{"formula": "CuPd4La2Si3", "sg": "P-4m2", "xc": "DFT (r2SCAN)", "states at the Fermi level [per eV per atom]": 0.50}
{"formula": "FeNb2Ta2", "sg": "I4/mmm", "xc": "AM05", "net magnetic moment [μB per atom]": 0.1}
{"formula": "PrRbSiTe4", "sg": "P21/m", "xc": "r2SCAN+rVV10 shifted to the HSE06 gap", "refractive index at long wavelengths": 2.62, "electronic permittivity": 6.85, "refractive index at 589 nm": 2.98, "birefringence at long wavelengths": 0.164, "birefringence at 589 nm": 0.343, "onset of direct absorption at 1 per μm [eV]": 2.12}
{"formula": "Al12Mn7", "sg": "P-1", "xc": "DFT (r2SCAN)", "remark": "metallic, and in good metals electrons carry most of the heat", "bulk over shear modulus": 1.23, "longitudinal sound speed [km/s]": 6.85, "transverse sound speed [km/s]": 4.28, "mean sound speed [km/s]": 4.72, "Debye temperature [K]": 575, "minimum lattice thermal conductivity [W/(m K)]": 1.4}
{"formula": "Sn2IrNi", "sg": "P-3m1", "xc": "DFT (r2SCAN)", "reflectance (450 nm) [%]": 47, "reflectance (550 nm) [%]": 54, "reflectance (633 nm) [%]": 58, "reflectance (650 nm) [%]": 58}
{"formula": "Cu8W", "sg": "I4/mmm", "xc": "hybrid DFT (HSE06)", "remark": "doubtful: it includes the strain energy of another functional's geometry", "formation energy [eV per atom]": 0.3}
{"formula": "MgSn3O4", "sg": "Amm2", "xc": "vdW-DF3-opt2", "mean electron effective mass [electron masses]": 0.33}
{"formula": "LaNbMnGe2", "sg": "I-4m2", "xc": "DFT (r2SCAN)", "field gradient Vzz (Ge) [×10²¹ V/m²]": -8.84, "field gradient's asymmetry (Ge)": 0.93, "quadrupole coupling size (Ge) [MHz]": 41.9, "highest NQR line (Ge) [MHz]": 6.47}
{"formula": "SnY5Ge2", "sg": "I4/mcm", "case": "Mössbauer hyperfine parameters of 119Sn", "xc": "DFT (r2SCAN)", "isomer shift against CaSnO3 or SnO2 (Sn) [mm/s]": 1.70, "quadrupole splitting (Sn) [mm/s]": 0.08, "field gradient Vzz (Sn) [×10²¹ V/m²]": -0.91, "field gradient's asymmetry (Sn)": 0.00}
{"formula": "BiGa2Au2", "sg": "I4/mmm", "xc": "DFT (r2SCAN)", "interband ε2 (3 eV)": 13, "interband ε2 (5 eV)": 5.1}
{"formula": "ZnCoSr2O2S2", "sg": "P3m1", "xc": "DFT (r2SCAN)", "formation energy [eV per atom]": -2.0}
{"formula": "NbGa4O8", "sg": "C2/m", "xc": "DFT (r2SCAN)", "largest spin moment within a sphere [μB]": 0.26}
{"formula": "PbGe12Si3", "sg": "P3m1", "xc": "DFT (r2SCAN)", "lowest optical phonon at the zone centre (negative if imaginary) [cm⁻¹]": 25.94}
{"formula": "MnLi2OF3", "sg": "P41", "xc": "r2SCAN+U", "electrons per atom (filled shells, Mn 3d)": 4.9, "band centre from the valence band top (filled shells, Mn 3d) [eV]": -3.26, "electrons per atom (filled shells, O 2p)": 5.1, "band centre from the valence band top (filled shells, O 2p) [eV]": -2.43, "electrons per atom (filled shells, F 2p)": 5.8, "band centre from the valence band top (filled shells, F 2p) [eV]": -4.16}
{"formula": "ordered Mg0.75Hg0.25S", "sg": "P-43m", "case": "S-on-Hg antisite", "xc": "r2SCAN with HSE06 band edges", "transition level above valence band (-1/-2) [eV]": 2.31, "transition level below conduction band (-1/-2) [eV]": 0.66}
{"formula": "Al2Pd2La", "sg": "P4/nmm", "xc": "DFT (r2SCAN)", "mean ε2 of the transitions between bands from 800 to 2500 nm": 40.3, "mean absorption of a small sphere in water from 700 to 1350 nm [μm² per μm³]": 4.9, "mean absorption of a small sphere in water from 400 to 700 nm [μm² per μm³]": 31.5}